ScNi2Zn in P4/mmm, in the TiNi2Zn lattice by PET-OMat-S (machine-learned potential) => elastic stiffness coefficient c44 83.86 GPa, ν (Hill average) 0.364
HgIn4P4S in R3m by SevenNet-0+D3(BJ) (machine-learned potential) => elastic stiffness coefficient c44 18.00 GPa, ν (Hill average) 0.339, speed of sound (longitudinal, polycrystalline) 4.104 km/s, speed of sound (shear waves, polycrystal) 2.026 km/s, Debye temperature derived from elastic moduli 229.8 K
Zr3Pt2AuAl3 in P-62m by PET-MAD-S 1.6 (machine-learned potential) (remark: doubtful: it relaxed to a cell whose proportions differ from the given one's by over 8%) => elastic stiffness coefficient c44 90.58 GPa, ν (Hill average) 0.344, speed of sound (longitudinal, polycrystalline) 4.752 km/s, speed of sound (shear waves, polycrystal) 2.317 km/s, Debye temperature derived from elastic moduli 295.5 K
Sc2SbS in R-3m by SevenNet-l3i5 (machine-learned potential) => elastic stiffness coefficient c44 42.28 GPa, ν (Hill average) 0.333, speed of sound (longitudinal, polycrystalline) 5.338 km/s, speed of sound (shear waves, polycrystal) 2.672 km/s, Debye temperature derived from elastic moduli 320.9 K
Ti2SnN in P63/mmc by MACE-MPA-0 (machine-learned potential) => elastic stiffness coefficient c44 88.29 GPa, ν (Hill average) 0.232, speed of sound (longitudinal, polycrystalline) 6.170 km/s, speed of sound (shear waves, polycrystal) 3.647 km/s, Debye temperature derived from elastic moduli 493.7 K
MgZn7Se8 in I-42m by PET-OMat-S+D3(BJ) (machine-learned potential) => elastic stiffness coefficient c44 35.40 GPa, ν (Hill average) 0.315, speed of sound (longitudinal, polycrystalline) 4.344 km/s, speed of sound (shear waves, polycrystal) 2.256 km/s, Debye temperature derived from elastic moduli 264.1 K
YAl2CNO in R-3m by MACE-MPA-0+D3(BJ) (machine-learned potential) => elastic stiffness coefficient c44 114.3 GPa, ν (Hill average) 0.225, speed of sound (longitudinal, polycrystalline) 8.518 km/s, speed of sound (shear waves, polycrystal) 5.071 km/s, Debye temperature derived from elastic moduli 728.3 K
CaCoAuSi2 in I-4m2 by SevenNet-0 (machine-learned potential) => elastic stiffness coefficient c44 26.77 GPa, ν (Hill average) 0.386, speed of sound (longitudinal, polycrystalline) 4.331 km/s, speed of sound (shear waves, polycrystal) 1.869 km/s, Debye temperature derived from elastic moduli 244.4 K
Ag2InGaSe4 in I-42m by DFT-PBEsol => elastic stiffness coefficient c44 22.04 GPa, ν (Hill average) 0.371, speed of sound (longitudinal, polycrystalline) 3.693 km/s, speed of sound (shear waves, polycrystal) 1.671 km/s, Debye temperature derived from elastic moduli 189.9 K
PbSrSTe in R3m by PET-MAD-S 1.6+D3(BJ) (machine-learned potential) => elastic stiffness coefficient c44 36.97 GPa, ν (Hill average) 0.259, speed of sound (longitudinal, polycrystalline) 3.587 km/s, speed of sound (shear waves, polycrystal) 2.046 km/s, Debye temperature derived from elastic moduli 215.8 K
HfNi7 in P-6m2 by MACE-MPA-0 (machine-learned potential) => elastic stiffness coefficient c44 55.58 GPa, ν (Hill average) 0.343, speed of sound (longitudinal, polycrystalline) 5.088 km/s, speed of sound (shear waves, polycrystal) 2.489 km/s, Debye temperature derived from elastic moduli 364.4 K
Al7N2P4As in R3m by DFT-PBEsol => elastic stiffness coefficient c44 39.66 GPa, ν (Hill average) 0.310, empirically predicted hardness H_V 6.300 GPa, speed of sound (longitudinal, polycrystalline) 7.373 km/s, speed of sound (shear waves, polycrystal) 3.868 km/s, Debye temperature derived from elastic moduli 494.4 K